Simulation summary

With r2SCAN+U+rVV10, we obtain for Ge3MoO6 in P-1 a magnetic moment of 0.00 μB per formula unit.
Calculations on NaAuSe in I4/m with r2SCAN yield a magnetic moment of 0.00 μB per formula unit.
Calculations on Tl2HgO2 in R-3m with r2SCAN+rVV10 yield a magnetic moment of 0.00 μB per formula unit.
Calculations on Nb2CoIr3 in C2/m with r2SCAN (remark: another spin order may be lower) yield a magnetic moment of 1.69 μB per formula unit.
With rev-vdW-DF2, we obtain for As2IrCoO6 in P4mm (remark: another spin order may be lower) a magnetic moment of 1.84 μB per formula unit.
Calculations on Cd24Zn7VO32 in Cm with r2SCAN yield a magnetic moment of 1.02 μB per formula unit.
Calculations on ScTiN in C2/m with r2SCAN yield a magnetic moment of 0.00 μB per formula unit.
With rMS-RPBEl, we obtain for CrNiF6 in R-3 a magnetic moment of 0.00 μB per formula unit.